First-principles data

When CaZnSb2 [Pnma] is calculated with r2SCAN+rVV10, the E_hull is 16 meV/atom, the cohesive energy Ec is 2.99 eV atom⁻¹, the D(EF) is 0.07 per eV per atom, the bare electronic specific heat coefficient γ is 0.68 mJ/(mol K²), the density is 5.70 g/cm^3 and the formation energy with SOC is -0.615 eV atom⁻¹. When VNi15Sb4 [P4/mmm] is calculated with r²SCAN, the E_hull is 42 meV/atom, the cohesive energy Ec is 4.34 eV atom⁻¹, the D(EF) is 0.82 per eV per atom, the bare electronic specific heat coefficient γ is 38.8 mJ/(mol K²), the density is 9.61 g/cm^3 and the formation energy with SOC is -0.102 eV atom⁻¹. We ran r²SCAN on V-phase Sc2AlSi2 and found that its E_hull is 0.0 meV/atom, its cohesive energy Ec is 4.94 eV atom⁻¹, its D(EF) is 0.31 per eV per atom, its bare electronic specific heat coefficient γ is 3.60 mJ/(mol K²) and its density is 3.32 g/cm^3. We ran r2SCAN+rVV10 on La3Sb2Se [Immm] and found that its E_hull is 0.0 meV/atom, its cohesive energy Ec is 5.28 eV atom⁻¹, its D(EF) is 0.34 per eV per atom, its bare electronic specific heat coefficient γ is 4.86 mJ/(mol K²), its density is 6.28 g/cm^3 and its formation energy with SOC is -1.785 eV atom⁻¹. When Y2PdAl6 [P-3m1] is calculated with r²SCAN, the E_hull is 69 meV/atom, the cohesive energy Ec is 4.35 eV atom⁻¹, the D(EF) is 0.41 per eV per atom, the bare electronic specific heat coefficient γ is 8.73 mJ/(mol K²) and the density is 4.34 g/cm^3. We ran r²SCAN on Tl2CrPuS4 [P2/m] and found that its E_hull is 82 meV/atom, its cohesive energy Ec is 3.96 eV atom⁻¹, its D(EF) is 0.15 per eV per atom, its bare electronic specific heat coefficient γ is 2.80 mJ/(mol K²), its density is 7.18 g/cm^3 and its formation energy with SOC is -1.081 eV atom⁻¹. We ran r²SCAN on Tm3Pt2Ga9 [Immm] (remark: 4f levels left out) and found that its E_hull is 21 meV/atom, its D(EF) is 0.27 per eV per atom, its bare electronic specific heat coefficient γ is 8.8 mJ/(mol K²), its density is 10.14 g/cm^3 and its formation energy with SOC is -0.727 eV atom⁻¹. We ran r²SCAN on YZrMo4 [F-43m] and found that its E_hull is 94 meV/atom, its cohesive energy Ec is 5.36 eV atom⁻¹, its D(EF) is 0.73 per eV per atom, its bare electronic specific heat coefficient γ is 10.32 mJ/(mol K²) and its density is 8.24 g/cm^3.